La2Pd3CuGe4 (P-4m2)
functional: r2SCAN
theoretical electronic band gap: 0.00 eV

V3Si2O8 (Pc)
functional: r2SCAN+U
energy above hull (E_hull): 26 meV/atom
theoretical density: 4.25 g/cm^3

W₂EuNaO₈ (I4̄, #82)
functional: r2SCAN
energy above hull (E_hull): 0.0 meV/atom
cohesive energy per atom: 6.09 eV atom⁻¹
theoretical density: 7.15 g/cm^3
DFT+SOC formation energy: -2.594 eV atom⁻¹

PdCs₃H₅ (P4/mbm, #127), n-type carriers
functional: r2SCAN with spin–orbit coupling
maximum power factor per unit relaxation time (PF/τ) at 300 K: 9.8 ×10¹⁰ W/(m K² s)
maximum power factor per unit relaxation time (PF/τ) at 600 K: 26 ×10¹⁰ W/(m K² s)
maximum power factor per unit relaxation time (PF/τ) at 900 K: 35 ×10¹⁰ W/(m K² s)

Sc2Te3 (P-31c), at 600 K
functional: r2SCAN+rVV10
lattice contribution to the thermal conductivity parallel to a: 1.8 W/m-K
κ_lat (b axis): 1.8 W/m-K
lattice thermal conductivity κl in the c direction: 1.4 W/m-K

C₁₉H₁₀BrCl₃O (P1̄, #2)
functional: r2SCAN+rVV10
valence-band separation Ev1 − Ev2: 0.21 eV

IrRuHfY (I4/mmm, #139)
functional: r2SCAN
formation energy from the elements: -0.83 eV atom⁻¹

Ca2AuGa5 (Cmcm)
functional: r2SCAN
shear modulus G: 34.7 GPa
elastic modulus: 88.0 GPa
transverse contraction ratio: 0.27
theoretical density: 6.39 g/cm^3
hydrostatic bulk modulus: 62.2 GPa
universal anisotropy index (5G_V/GR + KV/KR − 6): 0.07

MnMoTa₄ (P4/mmm, #123)
functional: r2SCAN
mean Bader charge on tantalum atoms: 0.32 e
mean Bader charge on molybdenum atoms: -0.60 e
mean Bader charge on manganese atoms: -0.69 e

monoclinic Li₃BN₂, point defect V_N, Wyckoff position 4e at (0.49, 0.2, 0.13)
functional: r2SCAN with HSE06 band edges
remark: further charges may be stable
unpaired electron count at charge +1: 0.00
unpaired electron count at charge 0: 1
unpaired electron count at charge -1: 0.00
unpaired electron count at charge -2: 1

Pd₄Ca₂GeSi₃ (P4̄m2, #115)
functional: r2SCAN
atomic volume: 17.8 Å3/atom

InV₃O₆ (R3, #146)
functional: PBEsol
atomic volume: 10.5 Å3/atom

NaZr2TiF11 (C2/m)
functional: PBEsol+DMFT
highest long-lived on-site d-electron moment in the paramagnetic (PM) phase: 1.963 μB
largest instantaneous d-shell moment m_inst: 2.031 μB

Y2TaRh4Ge3 (P-4m2)
functional: r2SCAN
imaginary dielectric function ε2 (interband only) at 3 eV: 14
imaginary dielectric function ε2 (interband only) at 5 eV: 9.7

C (Immm, #71)
functional: r2SCAN+rVV10
energy above hull (E_hull): 426 meV/atom
cohesive energy per atom: 7.28 eV atom⁻¹
theoretical density: 1.95 g/cm^3
measured: density 2.25 g/cm³ (3D-polymerized body-centred orthorhombic, phase C, polycrystal, quenched from 13 GPa, 670 K, direct density measurement); C (diamond, Fd-3m): cohesive energy 7.42 eV per atom (Born-Haber cycle)

Al₂O₃ (P3̄1c, #163)
functional: r2SCAN
incompressibility: 209 GPa
measured: Al2O3 (R-3c): bulk modulus 250 GPa (ceramic, 293 K, 99.8% Al2O3, 0.2% MgO, 96% dense)

amorphous Ta₂₈.₅₇O₇₁.₄₃ (at.%), point defect Clᵢ
functional: HSE06
remark: this method missed its lab check; a learned potential made the glass; often inside a band
standard deviation over sites of the vertical charge transition level above the VBM, charge 0 to +1: 0.26 eV

Fe₃ScB₄ (Cmcm, #63)
functional: r2SCAN
partial DOS of Sc 3d states at EF per eV and Sc atom: 0.12
partial DOS of Fe 3d states at EF per eV and Fe atom: 0.59
partial DOS of B 2p states at EF per eV and B atom: 0.081

BiLaOS₂ (P4/nmm, #129), n-type carriers
functional: r2SCAN with spin–orbit coupling
remark: The undoped crystal's own electrons and holes change the coefficient by 10 μV/K or more up to 10¹⁸ per cm³ at 600 K and up to 10¹⁹ at 900 K, and the second set's often at heavier doping and lower temperature too. Those values hang on the gap, and on giving electrons and holes the same relaxation time. r2SCAN usually makes a gap too narrow. HSE06 gives these bands a gap of 0.68 eV
maximum power factor per unit relaxation time (PF/τ) at 300 K: 14 ×10¹⁰ W/(m K² s)
maximum power factor per unit relaxation time (PF/τ) at 600 K: 26 ×10¹⁰ W/(m K² s)
maximum power factor per unit relaxation time (PF/τ) at 900 K: 38 ×10¹⁰ W/(m K² s)

Cd2SnGeP4 (I-4), P vacancy, in the growth that favours it most
functional: r2SCAN with HSE06 band edges
formation energy (EF = Eg/2): 1.51 eV

trigonal zirconium diselenide (0001) on corundum-type Mg₄Nb₂O₉ (0001)
functional: r2SCAN+rVV10 with HSE06 band edges
Ev(ZrSe₂) - Ev(Mg₄Nb₂O₉): 0.391 eV
Ec(ZrSe₂) - Ec(Mg₄Nb₂O₉): -4.01 eV

PdZnCl₆ (P3̄1c, #163)
functional: r2SCAN+rVV10
formation energy from the elements: -0.93 eV atom⁻¹

Zn₄HfMg (P6/mmm, #191)
functional: r2SCAN
ε′(633 nm): 7.2
imaginary relative permittivity (2nk) at 633 nm: 22

InNb₄Zr₂ (P4/nmm, #129)
functional: isotropic Eliashberg theory in r2SCAN
superconducting critical temperature Tc from the isotropic Eliashberg equations: 11.0 K